Simulation summary

- Hg3MgTe4 in P-43m, #215, temperature: 300: Boltzmann equation in r2SCAN+rVV10 average phonon broadening relative to mode frequency at 300 K from the BTE with the r2SCAN functional 10.22 %
- TlCu3S2 in P21/c: Boltzmann equation in r2SCAN average phonon broadening relative to mode frequency at 300 K from the BTE with the r2SCAN functional 25.87 %